La₂Ni₂Si [Immm] was studied in r2SCAN, where its volume of the conventional unit cell equals 200.0 Å³ and its number of formula units Z equals 2.